First-principles data

Al$_3$BiSb$_2$ (I$\bar{4}$m2) by PET-OMat-S (machine-learned potential) -> unit cell volume 375.4 Å³, number of atoms in the cell 12